1. CrNp2S6 [P21/c]: r2SCAN Cr atomic magnetic moment μ(Cr) 2.44 μB, Np atomic magnetic moment μ(Np) 2.90 μB